triclinic Tl2ReTcS4 (P1, #1), temperature: 300 by self-consistent phonons (a learned potential corrected by r2SCAN+rVV10, on DFT's structure as the potential relaxed it when warm) => vibrational free energy at 300 K by SCPH in a potential corrected to r2SCAN -24.2 meV per atom, vibrational entropy at 300 K by SCPH in a potential corrected to r2SCAN 283.2 J/(mol K), anharmonicity σ, without zero-point motion, at 300 K by SCPH in a potential corrected to r2SCAN 0.20